At the r2SCAN with HSE06 band edges level, K on Ba's site in BaGe2O5 in Cmce (remark: further charges may be stable) shows a spectral width of the emission at T = 300 K (e⁻ capture, initial q = 0) of 0.70 eV.
At the DFT (r2SCAN) level, LaTiF$_7$ in #14 shows a b-axis hole mass m$_h$,b of 5.3 m₀.
At the r2SCAN+rVV10 level, the Ho(0001)/HfGeTe$_4$(010) interface (remark: this method failed a lab check: work of separation) shows an interfacial work of separation of 1.92 J/m^2.
At the DFT (r2SCAN) level, BaInGa in #129 shows a resistivity–mean free path product along the worst axis of 262 ×10⁻¹⁶ Ω m².
According to DFT-LDA, Zn-site B in ordered Hg0.5Zn0.5Se in P-4m2, tetragonal (1 of 8 replaced) (remark: doubtful: it includes the strain energy of another functional's geometry) has a ΔE$_{sub}$ of 2.36 eV.
At the DFT (r2SCAN) level, CaNi4Ga in Cmmm shows an unscreened Drude plasma frequency ħω_p of 4.30 eV, an unscreened plasma energy (minimum over polarisation directions) of 3.84 eV, a lowest plasmon energy of 12.97 eV, a plasmonic FOM (−Re ε/Im ε) at 633 nm of 0.31, a total solar absorptance of an opaque surface of 37 % and a fraction of daylight transmitted by a 10-nm-thick film of 25 %.
At the DFT (r2SCAN) level, Th$_4$GeAs$_3$ in #221 shows a bulk modulus B$_0$ of 102 GPa.
At the DFT (r2SCAN) level, PdRuO$_2$ in #11 shows a magnetic moment of 0.00 μ_B/atom.
According to DFT (r2SCAN), AlNbO3 in Pmn21 has a magnetic moment of 0.00 μ_B/atom.
According to r2SCAN shifted to the HSE06 gap, RuAsP in #31 has a calculated absorption onset energy minus bandgap of 0.68 eV, a photon energy at which the direct absorption coefficient reaches 10 μm⁻¹ of 2.08 eV, an optical absorption coefficient for vertical transitions at a wavelength of 589 nm of 12 per μm and a limiting efficiency of a 0.5-micrometre-thick solar cell based on the direct absorption spectrum of 14.5 %.
According to DFT (r2SCAN), a neutral O interstitial in TiNbWN3 in P-6 (36-atom cell) has a density of states N(E) averaged over approximately E$_F$ ± 0.4 eV of 0.088 states/eV per atom.
At the r2SCAN+rVV10 level, the RbAgO(110)/CaMoO$_4$(001) interface shows an interfacial work of separation of 0.373 J/m^2, a minimum atom–atom distance between film and substrate of 2.78 angstrom and an interface dipole barrier of -1.04 eV.
According to DFT (r2SCAN), SrCuIn4 in Cmcm has a Sr 4d PDOS at E$_F$ (states/eV/Sr atom) of 0.31, a Cu 3d PDOS at E$_F$ (states/eV/Cu atom) of 0.067, an In 5s PDOS at E$_F$ (states/eV/In atom) of 0.082 and an In 5p PDOS at E$_F$ (states/eV/In atom) of 0.24.
According to r2SCAN+rVV10, BiPa3S8 in R-3m has a total DOS at the Fermi energy calculated with SOC of 0.54 per eV per atom.
According to DFT (r2SCAN), W$_2$Ni$_8$Pt in #12 has an elastic tensor component C$_{44}$ of 150 GPa, an elastic tensor component C$_{55}$ of 72.0 GPa, an elastic tensor component C$_{66}$ of 141 GPa, an elastic tensor component C$_{15}$ of -27.5 GPa, an elastic tensor component C$_{25}$ of -3.2 GPa and an elastic tensor component C$_{35}$ of 49.3 GPa.
According to DFT (r2SCAN), Sr$_2$RhZn in #38 has an unscreened Drude plasma frequency ħω_p of 3.46 eV, an unscreened plasma energy (minimum over polarisation directions) of 2.49 eV, a lowest plasmon energy of 6.44 eV, a plasmonic FOM (−Re ε/Im ε) at 633 nm of 0.12, a total solar absorptance of an opaque surface of 46 % and a fraction of daylight transmitted by a 10-nm-thick film of 34 %.
According to DFT (PBEsol), In substituting for Zn in Zn3Al2Se6 in R3 (16.7% In) (remark: doubtful) has a net spin magnetization integrated over the cell of 0.239 μ_B and a largest atomic spin magnetic moment of 0.054 μ_B.
According to r2SCAN+rVV10, AgCu$_2$Se$_2$ in #14 has a calculated band gap of 0.00 eV.
At the DFT (r2SCAN) level, SrIrPtGa$_2$ in #129 shows a principal EFG component V$_{zz}$ at the Sr site of 1.88 ×10²¹ V/m², a η$_Q$(Sr) of 0.00, a Sr quadrupolar coupling constant C$_Q$ (absolute value) of 13.9 MHz and a highest ν$_{NQR}$(Sr) of 2.31 MHz.
At the r2SCAN with HSE06 band edges level, the $\mathrm{N_{O}}$ defect in KScO$_2$ in #166 shows an E(0/-) - E$_{VBM}$ of 2.16 eV and an E$_{CBM}$ - E(0/-) of 3.21 eV.
According to DFT (r2SCAN), Ba3B6O11(OH)2 in Pc (at 600 K) has a phonon frequency at 50% of cumulative κ$_{lat}$ (grain size 100 nm) of 102 1/cm and a phonon frequency at 90% of cumulative κ$_{lat}$ (grain size 100 nm) of 657 1/cm.
At the r2SCAN+SOC level, AuGeP2 in I-42d (on the lattice of CuGeP2) shows a density of states N(E) averaged over approximately E$_F$ ± 0.2 eV of 0.452 states/eV per atom.
At the PET-OMAD-S (machine-learned potential) level, Sb$_4$AlNAs$_4$ in #82 ([110] axis strained uniaxially by +1%) (remark: doubtful: the cells may differ in a second way, such as a distortion that only some of them made, so their differences needn't come from the stated change) shows a mean atomic volume of 23.8 Å³/atom.
At the r2SCAN+U level, Ca$_2$Fe$_2$O$_5$ in #55 shows a bulk modulus B$_0$ of 129 GPa.
According to DFT (r2SCAN), the barium copper iridium oxide BaCuIrO6 in C2 has a Cu quadrupolar coupling constant C$_Q$ (absolute value) of 82.1 MHz and a highest ν$_{NQR}$(Cu) of 41.1 MHz.
According to vdW-DF-cx, La2AgCuSi2 in P-6m2 has a mean atomic volume of 22.1 Å³/atom.
According to DFT (r2SCAN), Pd$_2$Pt$_5$Sb in #55 has an average Bader volume of Pd of 14.2 Å^3, an average Bader volume of Pt of 16.5 Å^3 and an average Bader volume of Sb of 15.0 Å^3.
According to DFT (r2SCAN), Ta$_2$Rh$_2$InSb in #122 has an E$_{hull}$ of 19 meV/atom, an energy of cohesion of 5.76 eV atom⁻¹, a density of 11.46 g/cm³ and a DFT+SOC formation energy of -0.473 eV atom⁻¹.
According to DFT (r2SCAN), KZnRhF6 in Imma has an E$_{form}$ of -2.37 eV atom⁻¹.
According to DFT (r2SCAN), Ni$_3$Zn$_2$Ge in #164 has a mean atomic volume of 11.7 Å³/atom.
According to DFT (r2SCAN), Ca2GaNbO6 in C2/m has an electron m* (∥ b) of 1.1 m₀, an electron effective mass m$_e$* at 10° to [10−1] of 1.4 m₀ and an electron effective mass m$_e$* at 25° to [101] of 1.9 m₀.
At the r2SCAN+rVV10 with HSE06 band edges level, Mg$_3$Sb$_2$(10-11)/RuAs$_2$(101) shows a valence band discontinuity ΔE$_v$ (positive if higher in Mg$_3$Sb$_2$) of 0.136 eV and a conduction band discontinuity ΔE$_c$ (positive if higher in Mg$_3$Sb$_2$) of -0.345 eV.